Simulation summary

r2SCAN with HSE06 band edges run on double perovskite Cs₂NaScF₆, Gd replacing Na (GdNa) finished: number of unpaired electrons outside 4f shells in charge state +2 = 0.00, number of unpaired electrons outside 4f shells in charge state +1 = 1, number of unpaired electrons outside 4f shells in charge state 0 = 2, number of unpaired electrons outside 4f shells in charge state -1 = 3
r2SCAN with HSE06 band edges run on monoclinic LiPrO₂ (P2₁/c), Pr-on-Li antisite defect (PrLi) (remark: further charges may be stable) finished: number of unpaired electrons outside 4f shells in charge state +2 = 0.00, number of unpaired electrons outside 4f shells in charge state +1 = 1, number of unpaired electrons outside 4f shells in charge state -1 = 1